DFT results

formula, symmetry, system, method, remark, result
tetragonal La4FeRu3As4O4, "P-42m, #111", 99Ru Mössbauer spectroscopy, DFT-r2SCAN, -, site-averaged isomer shift δ_IS (rel. to Ru metal) -0.48 mm/s
perovskite strontium tantalum oxynitride, "I4/mcm, #140", -, r2SCAN with spin–orbit coupling, "The undoped crystal's own electrons and holes change the coefficient by 10 μV/K or more up to 10¹⁸ per cm³ at 900 K, and the second set's often at heavier doping and lower temperature too. Those values hang on the gap, and on giving electrons and holes the same relaxation time. r2SCAN usually makes a gap too narrow. HSE06 gives these bands a gap of 1.94 eV", "thermopower S (undoped, a direction, 600 K) -805 uV/K; thermopower S (undoped, a direction, 900 K) -627 uV/K; Seebeck coefficient along c at zero doping and T = 600 K 582 uV/K; Seebeck coefficient along c at zero doping and T = 900 K 352 uV/K"